DFT results

Calculations on Mo1 S4 Zr1 (Pm) (+3% biaxial strain in the (001) plane, other dimensions held) with GFN1-xTB (tight binding) (remark: doubtful: it relaxed to a cell whose proportions differ from the given one's by over 8%) yield a minimum optical phonon frequency ω_min at the Γ point (imaginary modes negative) of 93.70 cm⁻¹.

Calculations on Ir1 Li1 Te2 (P-3m1) with DFT-r2SCAN yield a minimum optical phonon frequency ω_min at the Γ point (imaginary modes negative) of 146.9 cm⁻¹.